First-principles data

DFT-r2SCAN gives PdCo2Mg2Sc5 (P4/mbm, No. 127) an average Bader volume of Sc of 13.4 Å^3, an average Bader volume of Mg of 15.6 Å^3, an average Bader volume of Co of 32.7 Å^3 and an average Bader volume of Pd of 31.8 Å^3.

DFT-r2SCAN predicts that recoil-free γ-ray resonance absorption by osmium-189 in OsY3O7 (C2221, No. 20) has a δ(Os) relative to the ¹⁸⁹Ir source of -0.17 mm/s.